formula, space group, functional, result
columbite-type NiV2O6, #60, r2SCAN+U, Ni-projected mean phonon frequency 216 1/cm; V-projected mean phonon frequency 351 1/cm; O-projected mean phonon frequency 462 1/cm
MoRu3, P-6m2, DFT (r2SCAN), Mo-projected mean phonon frequency 168 1/cm; Ru-projected mean phonon frequency 179 1/cm
YSc3O6, P21/m, DFT (r2SCAN), Y-projected mean phonon frequency 195 1/cm; Sc-projected mean phonon frequency 285 1/cm; O-projected mean phonon frequency 424 1/cm
K2Mg(SeO3)2, #166, DFT (r2SCAN), K-projected mean phonon frequency 124 1/cm; Mg-projected mean phonon frequency 296 1/cm; Se-projected mean phonon frequency 264 1/cm; O-projected mean phonon frequency 415 1/cm
NiTe6O13, #148, r2SCAN+U, Ni-projected mean phonon frequency 191 1/cm; Te-projected mean phonon frequency 176 1/cm; O-projected mean phonon frequency 407 1/cm
Sn2GeF6, P-1, DFT (r2SCAN), Sn-projected mean phonon frequency 116 1/cm; Ge-projected mean phonon frequency 177 1/cm; F-projected mean phonon frequency 235 1/cm
Sr5V3O12F, #176, DFT (r2SCAN), Sr-projected mean phonon frequency 132 1/cm; V-projected mean phonon frequency 429 1/cm; O-projected mean phonon frequency 416 1/cm; F-projected mean phonon frequency 215 1/cm
TiSnO3, P21/m, r2SCAN+rVV10, Ti-projected mean phonon frequency 349 1/cm; Sn-projected mean phonon frequency 115 1/cm; O-projected mean phonon frequency 407 1/cm
NiGa2GeO6, C2/c, r2SCAN+U, Ni-projected mean phonon frequency 239 1/cm; Ga-projected mean phonon frequency 254 1/cm; Ge-projected mean phonon frequency 278 1/cm; O-projected mean phonon frequency 499 1/cm
Si2Se, #63, r2SCAN+rVV10, mean phonon frequency 274 1/cm; Debye temperature θD from the average phonon frequency 526 K; widest phononic band gap 0 1/cm; vibrational zero-point energy 51.0 meV atom⁻¹; constant-volume specific heat capacity at 298 K 0.465 J/g·K
Al6Ge5, R-3c, DFT (r2SCAN), Al-projected mean phonon frequency 242 1/cm; Ge-projected mean phonon frequency 159 1/cm
Rb10SrSn12, #217, DFT (r2SCAN), Rb-projected mean phonon frequency 60 1/cm; Sr-projected mean phonon frequency 118 1/cm; Sn-projected mean phonon frequency 91 1/cm
Bi2FePd3O8, #2, r2SCAN+U, Bi-projected mean phonon frequency 95 1/cm; Fe-projected mean phonon frequency 234 1/cm; Pd-projected mean phonon frequency 210 1/cm; O-projected mean phonon frequency 431 1/cm
Sc3CuO, #63, DFT (r2SCAN), Sc-projected mean phonon frequency 209 1/cm; Cu-projected mean phonon frequency 133 1/cm; O-projected mean phonon frequency 340 1/cm
Sr6BiAl(BO3)6, #148, DFT (r2SCAN), Sr-projected mean phonon frequency 136 1/cm; Bi-projected mean phonon frequency 105 1/cm; Al-projected mean phonon frequency 401 1/cm; B-projected mean phonon frequency 900 1/cm; O-projected mean phonon frequency 467 1/cm
Ho2Sn2O7, #227, DFT (r2SCAN), Ho-projected mean phonon frequency 119 1/cm; Sn-projected mean phonon frequency 225 1/cm; O-projected mean phonon frequency 443 1/cm
chalcopyrite AgInTe2, -, r2SCAN+rVV10, Ag-projected mean phonon frequency 79 1/cm; In-projected mean phonon frequency 115 1/cm; Te-projected mean phonon frequency 108 1/cm
MgPSe2S, #12, r2SCAN+rVV10, Mg-projected mean phonon frequency 219 1/cm; P-projected mean phonon frequency 398 1/cm; Se-projected mean phonon frequency 142 1/cm; S-projected mean phonon frequency 248 1/cm
MgV4O10, Amm2, r2SCAN+U, Mg-projected mean phonon frequency 303 1/cm; V-projected mean phonon frequency 368 1/cm; O-projected mean phonon frequency 446 1/cm
Sr(BH4)2, Pbcn, DFT (r2SCAN), Sr-projected mean phonon frequency 100 1/cm; B-projected mean phonon frequency 566 1/cm; H-projected mean phonon frequency 1305 1/cm
Mg2BN2Cl, #61, DFT (r2SCAN), Mg-projected mean phonon frequency 274 1/cm; B-projected mean phonon frequency 791 1/cm; N-projected mean phonon frequency 595 1/cm; Cl-projected mean phonon frequency 155 1/cm
Mg3MoN3, #63, DFT (r2SCAN), mean phonon frequency 364 1/cm; Debye temperature θD from the average phonon frequency 698 K; widest phononic band gap 46 1/cm; vibrational zero-point energy 67.6 meV atom⁻¹; constant-volume specific heat capacity at 298 K 0.634 J/g·K
L10 FePt, #123, DFT (r2SCAN), Fe-projected mean phonon frequency 182 1/cm; Pt-projected mean phonon frequency 120 1/cm
CuPtS4, #15, r2SCAN+rVV10, Cu-projected mean phonon frequency 153 1/cm; Pt-projected mean phonon frequency 121 1/cm; S-projected mean phonon frequency 282 1/cm